Crystal	Method	Quadrupole coupling size (N) [MHz]	Highest NQR line (N) [MHz]
alpha-LiSiON	DFT-r2SCAN	1.78	1.34